DFT results

With r²SCAN, we obtain for tetragonal iron iridium silicide Fe5IrSi2 (space group P-4m2) a magnetic moment of 11.64 μB per formula unit.

With PBEsol+SOC, we obtain for orthorhombic cerium copper hafnium nitride CeCuHf2N4 (space group Cmcm) a magnetic moment of 0.35 μB per formula unit.

Calculations on orthorhombic Cd3S2Te (space group Fdd2) with r2SCAN+rVV10 yield a magnetic moment of 0.00 μB per formula unit.

With r²SCAN, we obtain for Mn7Si2B6 (space group Pmmn) (remark: the magnetic order is undecided) a magnetic moment of 9.12 μB per formula unit.

Calculations on triclinic H3Mg46N31 (space group P1) with r2SCANh yield a magnetic moment of 0.00 μB per formula unit.

With GGA-PBE, we obtain for orthorhombic CCa2F4O2 (space group Cmc21) a magnetic moment of 0.00 μB per formula unit.

Calculations on orthorhombic FeGaAl intermetallic (space group Pmmm) with r²SCAN yield a magnetic moment of 0.00 μB per formula unit.

Calculations on orthorhombic cesium zinc zirconium selenide Cs2ZnZrSe4 (space group Fddd) with r2SCAN+rVV10 yield a magnetic moment of 0.00 μB per formula unit.